First-principles data

Formula; Space group; Method; Cell volume V (10 atoms) [Å³]
LaPd2Sb2; P4/nmm; optB88-vdW; 240.0